PBEsol predicts that TaNbN2 (P-6m2) has a unit cell volume of 42.61 Å³, a number of atoms in the cell of 4 and a volume per atom of 10.65 Å³.
PET-OMAD-S (machine-learned potential) gives Al2AgLiSe4 (I-4) a volume of the conventional unit cell of 374.8 Å³, a number of formula units Z of 2 and a volume per atom of 23.43 Å³.
PBEsol gives InAl3P2Sb2 (Fmm2) a unit cell volume (32 atoms) of 822.7 Å³.
r²SCAN predicts that In2Ag3 (Fddd) has a unit cell volume (Z = 8) of 805.5 Å³.
r2SCAN+SOC gives AlMo3CN (P-3m1) a unit cell volume (Z = 2) of 144.6 Å³.
PET-MAD-S 1.6 (machine-learned potential) gives diamond-cubic Ge (Fd-3m) a unit-cell volume of 184.0 Å³, a number of atoms in the cell of 8 and a volume per atom of 23.01 Å³.
HSE06 gives HgCdBeSe3 (P3m1) a unit cell volume of 150.2 Å³ and a number of atoms in the cell of 6.
LDA predicts that SnHgSTe (Amm2) has a unit cell volume (8 atoms) of 195.5 Å³.
r²SCAN predicts that YAl6 (P4/nbm) has a unit-cell volume (Z = 2) of 270.5 Å³ and a volume per atom of 19.32 Å³.
HSE06 gives half-Heusler TiPdSn (F-43m) a cell volume V of 232.3 Å³ and a number of formula units Z of 4.
r2SCAN+U predicts that Fe4Rb13O17 (P1) has a unit cell volume (Z = 1) of 697.3 Å³.
GFN1-xTB (tight binding) gives GeSi5 (C2/m) a cell volume of 536.7 Å³ and a number of formula units Z of 4.
r²SCAN predicts that TiCu4Te4 (R3m) has a conventional cell volume (hexagonal axes) of 635.3 Å³ and a number of formula units Z of 3.
r²SCAN predicts that MoHf7 (P4/mmm) has a volume of the unit cell of 168.2 Å³ and a number of atoms in the cell of 8.
PBEsol gives ScLuGe2O7 (C2) a cell volume V (22 atoms) of 283.2 Å³ and a volume per atom of 12.87 Å³.
AM05 predicts that ZnTi2N MAX phase has a unit-cell volume (8 atoms) of 101.6 Å³.
r²SCAN gives YAu4 (I4/m) a cell volume V (10 atoms) of 191.4 Å³.
optB86b-vdW predicts that In2ScSe4 (R-3m) has a unit cell volume (hexagonal axes, Z = 3) of 578.8 Å³.
r2SCAN+rVV10 predicts that Ni2Dy5Sb (I4/mcm) has a unit cell volume of 753.9 Å³ and a number of formula units Z of 4.
MACE-MPA-0 (machine-learned potential) predicts that TiCrCN (Pm) has a unit-cell volume (Z = 1) of 35.01 Å³.
r²SCAN gives Nb2Sr2O5 (P4/mmm) a conventional cell volume of 130.9 Å³ and a number of formula units Z of 1.
r²SCAN predicts that Al2AsP (P-4m2) has a volume of the conventional unit cell of 86.51 Å³, a number of formula units Z of 1 and a volume per atom of 21.63 Å³.
vdW-DF2 predicts that PSeCl (P2_1/m) has a unit cell volume (6 atoms) of 154.3 Å³.
PBEsol predicts that TiZrBa2O6 (Pmm2) has a unit-cell volume (10 atoms) of 140.2 Å³ and a volume per atom of 14.02 Å³.
SevenNet-0 (machine-learned potential) predicts that In2TaO4 (Imma) (remark: doubtful: it relaxed to a cell whose proportions differ from the given one's by over 8%) has a unit-cell volume of 472.2 Å³ and a number of atoms in the cell of 28.
PBE gives Co3PdGe2Si2 (Pm) a unit-cell volume of 106.6 Å³ and a number of formula units Z of 1.
r²SCAN predicts that RbTiO4B (P3) has a cell volume V (7 atoms) of 98.70 Å³.
HSE06 predicts that PtPdSi (P4/nmm) has a conventional cell volume of 89.48 Å³ and a number of formula units Z of 2.
PBE gives NiCoTiSi6 (P3m1) a volume of the unit cell (Z = 1) of 128.1 Å³ and a volume per atom of 14.23 Å³.
PBEsol predicts that GaInPAs (Pm) has a volume of the unit cell of 191.6 Å³, a number of formula units Z of 2 and a volume per atom of 23.96 Å³.
PBEsol predicts that AuMgBa (P-62m) has a volume of the unit cell (9 atoms) of 254.6 Å³.
PBEsol gives SbRh3 (Pm-3m) a cell volume V (4 atoms) of 60.02 Å³.